DFT-HSE06 gives Zr2Pt2GaSb in I-42d an optical dielectric constant of 15.2, an index of refraction (n) of 3.90, a birefringence Δn of 0.003, a below-bandgap Fresnel reflectance of 0.350 and an electronic polarizability of 24.5 Å³ per formula unit.